We ran r²SCAN+D4 on Ga2In3P2Sb3 (space group R3m) (uniaxial strain ε = +1% along [0001]) and found that its volume is 29 Å³ per atom. When a statistically disordered mixed crystal of NiRh0.75Mn0.25F6 (space group R-3) is calculated with HSE06, the calculated band gap is 2.1 eV. We ran r2SCAN on Sn2TbZn (space group P4/nmm) and found that its field gradient Vzz (Zn) is -1.63 ×10²¹ V/m², its field gradient's asymmetry (Zn) is 0.00, its quadrupole coupling size (Zn) is 4.81 MHz and its highest NQR line (Zn) is 1.44 MHz. When CuLiMgS4Sn (space group I-4) ((001) in-plane biaxial strain of +3%) is calculated with SevenNet-l3i5 (machine-learned potential), the lowest optical phonon at the zone centre (negative if imaginary) is 78.19 cm⁻¹. We ran r2SCAN on L11 AgSbTe2 and found that its shear modulus is 19 GPa and its Young's modulus is 52 GPa. When Ag2LiS4U (space group P2/m) is calculated with r2SCAN, the volume is 20 Å³ per atom. When bcc Ta (110) on trigonal HfS2 (0001) is calculated with r²SCAN+rVV10 with HSE06 band edges (remark: this method failed a lab check: a barrier's change between two metals on one substrate), the electron barrier is 0.22 eV and the hole barrier is 1.63 eV. We ran PBEsol on CrNY2 (space group R-3m) (+3% biaxial strain parallel to (0001), zero out-of-plane strain) and found that its lowest optical phonon at the zone centre (negative if imaginary) is 98.68 cm⁻¹. When Ga4N5Sc (space group R3m) is calculated with HSE06, the calculated band gap is 3.1 eV. We ran r²SCAN+rVV10 with HSE06 band edges on an orthorhombic RuP2 (101)/rhombohedral CsGeI3 (11-20) stack and found that its valence offset (film less substrate) is -0.463 eV and its conduction offset (film less substrate) is -0.485 eV. When CaPtSi(1 0 0) surface (space group P213) (Si-terminated, with Ca beneath) is calculated with r2SCAN, the surface energy is 1.4 J/m². When In3Pd12W (space group P4/mmm) is calculated with r2SCAN, the resistivity times mean free path along worst axis is 65.7 ×10⁻¹⁶ Ω m².